Computed values

Task: estimate the r²SCAN result for Ti3NiAl2N in Fd-3m.
Answer: ρ(300 K) 70.0 uOhm cm

Task: estimate the r2SCAN+rVV10 result for KSnAsS5 in Pbam (at 300 K).
Answer: κ_ph ∥ a 0.36 W m⁻¹ K⁻¹, b-axis lattice thermal conductivity 0.39 W m⁻¹ K⁻¹ and κ_L along c 0.80 W m⁻¹ K⁻¹

Q: What does r2SCAN+rVV10 with HSE06 band edges give for R-3m B6P(01-12) on P21/c Ba2TiO4(010)?
A: The valence band discontinuity ΔE_v (positive if higher in B₆P) is 0.805 eV and the conduction band discontinuity ΔE_c (positive if higher in B₆P) is -1.76 eV.

Task: estimate the r2SCAN+rVV10 result for La7Co2In3 in Cmmm.
Answer: E_f -0.33 eV atom⁻¹

Q: What does r2SCAN+rVV10 give for Cs₂RbAcBr₆ in P2₁/c?
A: The convex hull distance ΔE_hull is 54 meV/atom, the cohesive energy (E_coh) is 3.66 eV atom⁻¹, the density is 4.03 g/cm^3 and the formation energy with SOC is -2.147 eV atom⁻¹.

Q: What does r²SCAN give for Sc₂CuAg in P4/mmm?
A: The interband part of Im ε(ω) at a photon energy of 3 eV is 8.1 and the interband part of Im ε(ω) at a photon energy of 5 eV is 7.2.

Task: estimate the r2SCAN with the gap of HSE06, with independent particles result for La₆Ga₁₁NbO₂₈ in C2.
Answer: k_film(193 nm) 0.35 and index of refraction of the film at 193 nm 2.34

Q: What does r²SCAN give for a neutral O-site vacancy in GdBi₂O₄Cl in P4/mmm (at the O-rich extreme)?
A: The formation energy before geometry optimization is 4.43 eV and the ΔM_net is 0.0 μB.

Q: What does r2SCAN shifted to the HSE06 gap give for TlSr₂NdCu₂O₇ in Pmm2?
A: The long-wavelength limit of the optical refractive index n_∞ is 2.31, the electronic dielectric constant is 5.36, the optical constant n at 589 nm is 2.50, the optical anisotropy Δn in the long-wavelength limit is 0.094, the birefringence value (Δn) at λ = 589 nm is 0.201 and the direct absorption edge (α = 1 μm⁻¹) is 3.00 eV.

Task: estimate the r²SCAN result for amorphous La44Ti26Ca24W6 (remark: a learned potential made the glass; the alloy has partly unmixed).
Answer: density 4.87 g/cm^3

Task: estimate the r²SCAN result for Re₆IrPd in P6̄m2.
Answer: interband part of Im ε(ω) at a photon energy of 0.5 eV 52, interband part of Im ε(ω) at a photon energy of 0.75 eV 55, interband part of Im ε(ω) at a photon energy of 1 eV 45, interband part of Im ε(ω) at a photon energy of 1.25 eV 34, interband part of Im ε(ω) at a photon energy of 1.5 eV 33 and interband part of Im ε(ω) at a photon energy of 2 eV 28

Task: estimate the r²SCAN result for Er₂Ni₂In in Cmmm.
Answer: interband part of Im ε(ω) at a photon energy of 0.5 eV 68, interband part of Im ε(ω) at a photon energy of 0.75 eV 46, interband part of Im ε(ω) at a photon energy of 1 eV 28, interband part of Im ε(ω) at a photon energy of 1.25 eV 22, interband part of Im ε(ω) at a photon energy of 1.5 eV 23 and interband part of Im ε(ω) at a photon energy of 2 eV 15